Calculated properties

orthorhombic Ca2YIn2 in No. 62 by r2SCAN -> volume of the unit cell (20 atoms) 582.4 Å³, volume per atom 29.12 Å³
orthorhombic SrBeO2 in No. 63 by MACE-MPA-0 (machine-learned potential) -> volume of the unit cell 183.5 Å³, number of formula units Z 4
TaW3Pt2 in Cmmm by r2SCAN+rVV10 -> volume of the unit cell (12 atoms) 188.6 Å³
ZrTi2O6 in Cm by CHGNet 0.3.0 (machine-learned potential) -> volume of the unit cell (18 atoms) 215.2 Å³
cubic BeHg3S4 in No. 215 by r2SCAN+SOC -> volume of the unit cell 178.5 Å³, number of formula units Z 1
tetragonal ScInS3 in No. 141 by r2SCAN+rVV10 -> volume of the unit cell 1846 Å³, number of atoms in the cell 80
InAl3P3As in Pm by HSE06 -> volume of the unit cell 178.3 Å³, number of formula units Z 1
La3Mg4Tb in P4/mmm by SevenNet-l3i5 (machine-learned potential) -> volume of the unit cell 242.1 Å³, number of atoms in the cell 8, volume per atom 30.26 Å³
cubic Ra3Ba in No. 221 by r2SCAN -> volume of the unit cell (4 atoms) 289.6 Å³
A15 V3Ir by LDA -> volume of the unit cell 103.4 Å³, number of formula units Z 2
tetragonal CaFeSi in No. 129 by r2SCAN+rVV10 -> volume of the unit cell (6 atoms) 113.9 Å³
LaGaO3 in Pm-3m by r2SCAN -> volume of the unit cell (Z = 1) 58.35 Å³, volume per atom 11.67 Å³
triclinic Al2WO5 in No. 2 by r2SCAN -> volume of the unit cell (Z = 4) 331.5 Å³
hexagonal Mo5Ge3 in No. 193 by MS2 -> volume of the unit cell (Z = 2) 239.8 Å³
tetragonal Nb2Cu in No. 140 by HSE12 -> volume of the unit cell (Z = 4) 191.2 Å³, volume per atom 15.93 Å³
CoPdB in Ima2 by PBEsol -> volume of the unit cell 120.3 Å³, number of formula units Z 4
orthorhombic Ta3N5 by PBEsol -> volume of the unit cell (Z = 4) 406.7 Å³, volume per atom 12.71 Å³
triclinic AlIn3Se4 in No. 1 by PET-MAD-S 1.6+D3(BJ) (machine-learned potential) -> volume of the unit cell (8 atoms) 211.8 Å³
A15 Nb3Pb by SCAN -> volume of the unit cell (Z = 2) 151.9 Å³, volume per atom 18.99 Å³
tetragonal ZrTiO4 in No. 115 by PW91 -> volume of the unit cell 65.01 Å³, number of atoms in the cell 6
monoclinic TaNb3Ni2Si4 in No. 8 by PBEsol -> volume of the unit cell 278.7 Å³, number of formula units Z 2
14H-SiC by Tersoff (force field) -> volume of the unit cell 290.0 Å³, number of atoms in the cell 28, volume per atom 10.36 Å³
monoclinic Li2TlAsSeS3 in No. 8 by HSE06 -> volume of the unit cell 376.9 Å³, number of atoms in the cell 16, volume per atom 23.56 Å³
Lu2Ni2O7 in Fd-3m by BEEF-vdW -> volume of the unit cell 961.8 Å³, number of formula units Z 8
hexagonal LaRh3Si2 in No. 191 by PBE -> volume of the unit cell 101.1 Å³, number of formula units Z 1
hexagonal SrAuP in No. 187 by SevenNet-l3i5 (machine-learned potential) -> volume of the unit cell 71.56 Å³, number of atoms in the cell 3, volume per atom 23.85 Å³
cubic RhAsS in No. 198 by r2SCANh -> volume of the unit cell 193.9 Å³, number of atoms in the cell 12
cubic La2AgSn in No. 225 by rev-vdW-DF2 -> volume of the unit cell (Z = 4) 475.8 Å³
monoclinic Au8Zn2Al in No. 12 by HSE06 -> volume of the unit cell 367.5 Å³, number of formula units Z 2
K2RbScI6 in R3 by PBEsol -> volume of the unit cell (hexagonal axes, 30 atoms) 1365 Å³, volume per atom 45.50 Å³
Zn5TeSe4 in I-4 by r2SCAN -> volume of the unit cell 476.2 Å³, number of atoms in the cell 20, volume per atom 23.81 Å³
orthorhombic BaHgSe2 in No. 26 by vdW-DF2 -> volume of the unit cell (Z = 4) 559.8 Å³